First-principles data

DyAl2Si2 (space group P-3m1); DFT (r2SCAN); energy above the convex hull: 0.0 meV/atom; N(EF): 0.30 per eV per atom; bare Sommerfeld coefficient: 3.60 mJ/(mol K²); density ρ: 4.55 g/cc
Bi2MgP2Pt7 (space group I4/mmm, #139); DFT (r2SCAN); energy above the convex hull: 0.0 meV/atom; cohesive energy Ec: 4.96 eV per atom; N(EF): 0.45 per eV per atom; bare Sommerfeld coefficient: 12.7 mJ/(mol K²); density ρ: 13.74 g/cc; formation energy E_f calculated with spin–orbit coupling (SOC): -0.504 eV per atom